Simulation summary

According to MEAM (force field), CoFeMn2 (I4/mmm) has a conventional cell volume of 93.95 Å³, a number of atoms in the cell of 8 and a volume per atom of 11.74 Å³. According to PBE+U, ordered Mg0.5Zn0.5O (P-4m2) has a conventional cell volume of 47.74 Å³ and a number of atoms in the cell of 4. According to hybrid DFT (HSE06), Zn5Mg2S4Se3 (R3m) has a conventional cell volume (hexagonal axes) of 928.1 Å³, a number of formula units Z of 3 and a volume per atom of 22.10 Å³. At the r2SCAN+SOC level, GaAlCdSe3Te (P1) shows a conventional cell volume of 195.1 Å³ and a number of atoms in the cell of 7. According to DFT (r2SCAN), Mg2Be4SeS5 (P1) has a conventional cell volume of 208.4 Å³ and a number of formula units Z of 1. At the r2SCAN+U+rVV10 level, MnGe2I6 (P-31m) shows a conventional cell volume (Z = 1) of 315.4 Å³. At the r2SCAN0 level, Mg15BiSi8O32 (R-3m) shows a conventional cell volume (hexagonal axes, Z = 3) of 1608 Å³ and a volume per atom of 9.570 Å³. According to DFT (PBEsol), Ru5Co4 (I4/mmm) has a conventional cell volume (Z = 2) of 215.2 Å³.